Computed values

Calculations on amorphous Fe59Co21Zr13Ga7 with r²SCAN (remark: a learned potential made the glass) yield a vibrational entropy at 300 K of 3.73 k_B per atom and a zero-point energy of 34.6 meV/atom.
Calculations on RuWMoO8 (space group Cm) with PBEsol+DMFT yield an electronic heat capacity coefficient γ of 8.92 mJ/(mol K²).
With r2SCAN, harmonic, we obtain for Nb11VB23H (space group P1) (element: H) a ratio of the lowest phonon gap's upper edge to its lower (1 if there is no gap) by r2SCAN of 1.62, a zero-point energy by r2SCAN of 92.0 meV per atom, a vibrational entropy at 298 K by r2SCAN of 454 J/(mol K), a mean frequency of H's vibrations by r2SCAN of 1095 cm⁻¹, a mean force constant of H by r2SCAN of 76 N/m and a root-mean-square displacement of H along one axis at 0 K by r2SCAN of 0.1298 Å.
With r²SCAN, we obtain for HfNi4P2 (space group P42/mnm) a heat capacity at constant pressure at 300 K of 163.1 J/(mol K), a specific heat at 300 K of 0.343 J/(g K) and an electrons part of heat capacity of 3.5 J/(mol K).
With r²SCAN, we obtain for amorphous Zr50N40Ir10 (remark: a learned potential made the glass) a vibrational entropy at 300 K of 3.05 k_B per atom and a zero-point energy of 52.4 meV/atom.
Calculations on TiSTe (space group R-3m) with PBEsol+DMFT yield an electronic heat capacity coefficient γ of 3.099 mJ/(mol K²).
With r²SCAN, we obtain for Sc5Mg2NiPd2 (space group P4/mbm) an energy above hull of 37 meV/atom, a cohesive energy of 4.10 eV/atom, a states at Fermi level of 0.73 per eV per atom, an unenhanced Sommerfeld coefficient of 17.1 mJ/(mol K²) and a density of 4.44 g/cm³.
Calculations on indium monoselenide (InSe) (space group Pnnm) with self-consistent phonons (a learned potential corrected by r2SCAN+rVV10, on DFT's structure as the potential relaxed it when warm) yield a temperature from which it is stable by SCPH in a potential corrected to r2SCAN of 0.0 K, an anharmonicity σ, without zero-point motion, at 600 K by SCPH in a potential corrected to r2SCAN of 0.36, a static frequency of the softest mode that doubles the cell at 600 K by SCPH in a potential corrected to r2SCAN of 24 cm⁻¹, a static frequency of the lowest optical mode at Γ at 600 K by SCPH in a potential corrected to r2SCAN of 35 cm⁻¹, a lowest static frequency in the superlattice at 600 K by SCPH in a potential corrected to r2SCAN of 24 cm⁻¹ and a vibrational entropy at 600 K by SCPH in a potential corrected to r2SCAN of 118.4 J/(mol K).
Calculations on Sc4Pt2In5 (space group P2/m) with r²SCAN yield an energy above hull of 23 meV/atom, a cohesive energy of 4.39 eV/atom, a states at Fermi level of 0.52 per eV per atom, an unenhanced Sommerfeld coefficient of 13.5 mJ/(mol K²), a density of 8.05 g/cm³ and a formation energy with spin-orbit coupling of -0.800 eV/atom.
Calculations on Sc2Os (space group I4/mmm) with r2SCAN, quasi-harmonic to first order, at constant pressure, with the electrons' part, if any yield a heat capacity at constant pressure at 300 K by r2SCAN of 70.8 J/(mol K).
With r²SCAN, we obtain for TiAl3-type Pd3In (space group I4/mmm) an isochoric heat capacity (50 K) of 38.8 J/(mol K), an isochoric heat capacity (100 K) of 74.8 J/(mol K), an isochoric heat capacity (200 K) of 92.4 J/(mol K), an isochoric heat capacity (298 K) of 96.4 J/(mol K), an isochoric heat capacity (600 K) of 98.8 J/(mol K) and an isochoric heat capacity (1000 K) of 99.6 J/(mol K).
Calculations on tricobalt nitride (Co3N) (space group P6322) (-2.25% biaxial strain in the (11-20) plane, other dimensions held) with PBEsol+DMFT yield an electronic heat capacity coefficient γ of 37.624 mJ/(mol K²).
Calculations on Co2TaTe2 (space group Pnma) with r2SCAN+rVV10 yield an energy above hull of 52 meV/atom, a cohesive energy of 4.92 eV/atom, a states at Fermi level of 0.29 per eV per atom, an unenhanced Sommerfeld coefficient of 3.45 mJ/(mol K²), a density of 9.31 g/cm³ and a formation energy with spin-orbit coupling of -0.254 eV/atom.
With PBEsol+DMFT, we obtain for W4Ni (space group I4/m) (-3% biaxial strain in the (001) plane) an electronic heat capacity coefficient γ of 9.815 mJ/(mol K²).
Calculations on NiPtZn (space group Cm) with r²SCAN yield an energy above hull of 60 meV/atom, a cohesive energy of 4.30 eV/atom, a states at Fermi level of 0.49 per eV per atom, an unenhanced Sommerfeld coefficient of 3.45 mJ/(mol K²), a density of 13.55 g/cm³ and a formation energy with spin-orbit coupling of -0.345 eV/atom.
Calculations on A15 Mo3Sn (space group Pm-3n) with GGA-PBEsol yield a mean linear thermal expansion coefficient at 300 K of 6.457 10⁻⁶/K, a mean Grüneisen parameter at 300 K of 1.883, a heat capacity at constant pressure at 300 K of 95.84 J/(mol K) and an entropy at 298.15 K of 121.76 J/(mol K).